DFT results

TiBr2F [Immm] by r2SCAN+U+rVV10 shifted to the HSE06 gap → refractive index for 589 nm light polarised parallel to the a-axis 2.19, index of refraction for b-polarized light (589 nm) 1.81, n (E ∥ c, λ = 589 nm) 2.09
CdNaClBr2 [P21/m] by WC → volume 28 Å^3/atom
AgCd2GaSe4 [I-42m], In on Cd's site by DD-RSH-CAM → (0/+1) CTL above the VBM 1.92 eV, (0/+1) CTL below the CBM 0.01 eV
Lu3Pb2Li3Te8 [P2/m] by DFT-HSE06 → calculated minimum direct band gap 1.60 eV
Ca2MgAu7 [P-4m2] by DFT-r2SCAN → electronic density of states at the Fermi level N(E_F) 0.35 per eV per atom
NbMnCa2O6 [P21/c] by r2SCAN+U and HSE06 → wavenumber ν̃ of the most intense IR line 566 cm^-1, highest infrared intensity among the vibrational modes 1942 km/mol, total IR intensity 13626 km/mol, max. polar LO freq. 805 cm^-1
Co3Ca2O8 [P-1] by r2SCAN+U (remark: the magnetic order is undecided) → magnetic moment 0.1 Bohr magnetons per atom
KPdUSe3 [Cmcm] by r2SCAN+rVV10 → hole effective mass along a 1.8 m_e, m_h* along c 2.1 m_e, effective hole mass parallel to b 19 m_e
SnGa2Br6 [R3] by r2SCAN+rVV10 → density-of-states mass of conduction electrons 0.85 m_e, effective density of states for electrons at T = 300 K 2e+19 per cm³, energy separation between the two lowest conduction bands 0.32 eV, effective mass of holes 1.1 m_e, hole DOS effective mass 1.4 m_e, valence-band effective DOS at 300 K 4.3e+19 per cm³
KCuInGaTe4 [I-4] by PET-OMAD-S (machine-learned potential) → minimum optical phonon frequency ω_min at the Γ point (imaginary modes negative) 12.79 cm^-1
L11 PtAg [R-3m] by DFT-r2SCAN → electronic density of states at the Fermi level N(E_F) 0.39 per eV per atom
Ga2CaSb2O7 [R32] by DFT-r2SCAN → energy offset between the first and second valence bands 0.26 eV